{"formula": "Sc6Se3TeO2", "sg": "C2/m", "xc": "TM", "remark": "doubtful: it includes the strain energy of another functional's geometry", "enthalpy of mixing ΔH_mix from the R-3m end members Sc2SeTe and Sc2SeO [meV per atom]": 159.4}